DyTlSiS4 (P2_1/m) by r2SCAN+rVV10 -> Si–S nearest-neighbor distance 2.10 angstrom, Dy–S nearest-neighbor distance 2.74 angstrom, Tl–S nearest-neighbor distance 3.14 angstrom
Cu2Ag3Se4 (P-1) by r2SCAN -> Cu–Se nearest-neighbor distance 2.42 angstrom, Ag–Se nearest-neighbor distance 2.58 angstrom
In4Cu3AgTe8 (P1) by r2SCAN+rVV10 -> Cu–Te nearest-neighbor distance 2.56 angstrom, Ag–Te nearest-neighbor distance 2.75 angstrom, In–Te nearest-neighbor distance 2.80 angstrom
HgK4Sb2 (R-3m) by r2SCAN+rVV10 -> Hg–Sb nearest-neighbor distance 2.65 angstrom, K–Sb nearest-neighbor distance 3.50 angstrom
MnCdAg2Br6 (R3) by r2SCAN+U+rVV10 -> Mn–Br nearest-neighbor distance 2.67 angstrom, Ag–Br nearest-neighbor distance 2.74 angstrom, Cd–Br nearest-neighbor distance 2.74 angstrom
PbRb4O4 (P-1) by r2SCAN -> Pb–O nearest-neighbor distance 2.08 angstrom, Rb–O nearest-neighbor distance 2.74 angstrom
Cu2BiAgF8 (I422) by r2SCAN -> Cu–F nearest-neighbor distance 1.89 angstrom, Bi–F nearest-neighbor distance 2.36 angstrom, Ag–F nearest-neighbor distance 2.51 angstrom
Ir3CuZn4 (I4/mmm) by r2SCAN -> Cu–Zn nearest-neighbor distance 2.58 angstrom, Ir–Zn nearest-neighbor distance 2.58 angstrom
SnNi2Te (P-6m2) by r2SCAN -> minimum Ni–Ni interatomic distance 2.58 angstrom, Ni–Sn nearest-neighbor distance 2.62 angstrom, Ni–Te nearest-neighbor distance 2.62 angstrom
RuCu2TlCl8 (P-1) by r2SCAN+U+rVV10 -> Cu–Cl nearest-neighbor distance 2.23 angstrom, Ru–Cl nearest-neighbor distance 2.28 angstrom, Tl–Cl nearest-neighbor distance 3.10 angstrom
VFr4S4 (P4_2/nmc) by r2SCAN+rVV10 -> V–S nearest-neighbor distance 2.23 angstrom, Fr–S nearest-neighbor distance 3.57 angstrom
Al4Ru5Ti (P4/mmm) by r2SCAN -> Ru–Al nearest-neighbor distance 2.58 angstrom, Ti–Ru nearest-neighbor distance 2.61 angstrom
Ba3Mn2NbO9 (C2/m) by r2SCAN+U -> Mn–O nearest-neighbor distance 1.94 angstrom, Nb–O nearest-neighbor distance 1.97 angstrom, Ba–O nearest-neighbor distance 2.76 angstrom
C14H12IN3O6 (P-1) by r2SCAN+rVV10 -> H–N nearest-neighbor distance 1.01 angstrom, H–O nearest-neighbor distance 1.02 angstrom, C–H nearest-neighbor distance 1.08 angstrom, O–N nearest-neighbor distance 1.22 angstrom, C–O nearest-neighbor distance 1.23 angstrom, C–N nearest-neighbor distance 1.36 angstrom
Cs2PuI2Cl4 (C2/m) by r2SCAN+rVV10 -> Pu–Cl nearest-neighbor distance 2.59 angstrom, Pu–I nearest-neighbor distance 2.98 angstrom, Cs–Cl nearest-neighbor distance 3.70 angstrom
AlLa3Ge3 (Imm2) by r2SCAN -> Al–Ge nearest-neighbor distance 2.49 angstrom, minimum Ge–Ge interatomic distance 2.59 angstrom, La–Ge nearest-neighbor distance 3.17 angstrom